Simulation summary

Q: What does r2SCAN meta-GGA give for Ga5Al3GeO14 (space group R3)?
A: The compression modulus is 178 GPa.

Task: estimate the PET-OMAD-S (machine-learned potential) result for BiScTa (space group #139).
Answer: compression modulus 100 GPa

Task: estimate the r2SCAN meta-GGA result for TaV6W5 (space group #71).
Answer: compression modulus 247 GPa

Task: estimate the GFN1-xTB (tight binding) result for Al2As4BGa (space group #25).
Answer: compression modulus 77 GPa

Task: estimate the r2SCAN+U result for Ba2CuF14MgMn2 (space group #2).
Answer: compression modulus 57 GPa

Q: What does r2SCAN meta-GGA give for InSb2Ti8 (space group #12)?
A: The compression modulus is 103 GPa.

Task: estimate the r2SCAN meta-GGA result for Co2Fe2GeSiV2 (space group #115).
Answer: compression modulus 230 GPa

Q: What does SevenNet-0 (machine-learned potential) give for TiVNb2O8 (space group Immm)?
A: The compression modulus is 157 GPa.

Q: What does r2SCAN meta-GGA give for AgCaCuGe2 (space group #119)?
A: The compression modulus is 80 GPa.

Task: estimate the r2SCAN meta-GGA result for GeO8Y4 (space group #62).
Answer: compression modulus 132 GPa

Q: What does r2SCAN meta-GGA give for copper thiochromite (space group #227)?
A: The compression modulus is 97 GPa.

Task: estimate the r2SCAN meta-GGA result for Mg2SbN (space group R-3m).
Answer: compression modulus 80 GPa

Q: What does r2SCAN+U+rVV10 give for Cs6Fe2O5 (space group #8)?
A: The compression modulus is 33 GPa.

Task: estimate the r2SCAN meta-GGA result for Al3Er2Pd (space group #194).
Answer: compression modulus 100 GPa

Task: estimate the HSE06 hybrid DFT result for EuGa6Ni (space group #123).
Answer: compression modulus 74 GPa

Task: estimate the r2SCAN meta-GGA result for P2PuRbS7 (space group #14).
Answer: compression modulus 22 GPa

Task: estimate the r2SCAN+rVV10 result for Zr5Sb3 (space group Pnma).
Answer: compression modulus 117 GPa

Task: estimate the r2SCAN meta-GGA result for Cu2Ga2LaPd (space group #65).
Answer: compression modulus 108 GPa

Task: estimate the r2SCAN+rVV10 result for BiBr6CsMg (space group #149).
Answer: compression modulus 15 GPa

Q: What does DFT (PBEsol) give for IrTi4Zr (space group #12)?
A: The compression modulus is 138 GPa.

Task: estimate the PET-OMAD-S (machine-learned potential) result for SSeTeZn3 (space group #9).
Answer: compression modulus 61 GPa

Q: What does r2SCAN meta-GGA give for IrO7Y3 (space group #63)?
A: The compression modulus is 177 GPa.

Task: estimate the r2SCAN meta-GGA result for Sc2Ir5InSi2 (space group P4/mbm).
Answer: compression modulus 210 GPa

Task: estimate the r2SCAN+rVV10 result for C2H6O2S (space group #63).
Answer: compression modulus 14 GPa